Computed values

Q: What does HSE06+D3 give for LaBiS$_3$ [Pnma]?
A: The unit cell volume (20 atoms) is 482.0 Å³.

Task: estimate the r2SCAN+D3(BJ) result for monoclinic Ta2ReS6 [Cm].
Answer: conventional cell volume (18 atoms) 333.0 Å³